Task: estimate the r²SCAN+rVV10 result for the lanthanum neodymium selenide LaNdSe3 [Pnma].
Answer: κ_lat along the a axis at 300 K from the phonon Boltzmann equation in r2SCAN 2.04 W/m-K, r2SCAN lattice thermal conductivity κ_L in the b direction at 300 K from the phonon Boltzmann equation 3.06 W/m-K, lattice thermal conductivity along the c axis at 300 K (BTE, r2SCAN) 1.49 W/m-K, phonon mean-free-path at a normalised accumulated thermal conductivity of 0.5 at 300 K (Peierls–Boltzmann equation, r²SCAN) 15.9 nm, mean κ_lat at 300 K with no phonon–isotope scattering (r2SCAN phonon BTE) 2.23 W/m-K and four-phonon scattering rate of heat-carrying phonons normalized to their total rate at 300 K (Boltzmann equation, r2SCAN functional) 5.6 %

Q: What does r2SCAN give for the calcium indium fluoride CaIn2F8 [C2/m]?
A: The κ_lat along the a axis at 300 K from the phonon Boltzmann equation in r2SCAN is 2.66 W/m-K, the r2SCAN lattice thermal conductivity κ_L in the b direction at 300 K from the phonon Boltzmann equation is 2.51 W/m-K, the lattice thermal conductivity along the c axis at 300 K (BTE, r2SCAN) is 1.96 W/m-K, the phonon mean-free-path at a normalised accumulated thermal conductivity of 0.5 at 300 K (Peierls–Boltzmann equation, r²SCAN) is 8.6 nm, the mean κ_lat at 300 K with no phonon–isotope scattering (r2SCAN phonon BTE) is 2.31 W/m-K and the four-phonon scattering rate of heat-carrying phonons normalized to their total rate at 300 K (Boltzmann equation, r2SCAN functional) is 24.4 %.

Q: What does r2SCAN give for Ba2Y2O5 [Pbam]?
A: The κ_lat along the a axis at 300 K from the phonon Boltzmann equation in r2SCAN is 2.47 W/m-K, the r2SCAN lattice thermal conductivity κ_L in the b direction at 300 K from the phonon Boltzmann equation is 2.23 W/m-K, the lattice thermal conductivity along the c axis at 300 K (BTE, r2SCAN) is 2.55 W/m-K, the phonon mean-free-path at a normalised accumulated thermal conductivity of 0.5 at 300 K (Peierls–Boltzmann equation, r²SCAN) is 21.1 nm, the mean κ_lat at 300 K with no phonon–isotope scattering (r2SCAN phonon BTE) is 2.42 W/m-K and the four-phonon scattering rate of heat-carrying phonons normalized to their total rate at 300 K (Boltzmann equation, r2SCAN functional) is 6.8 %.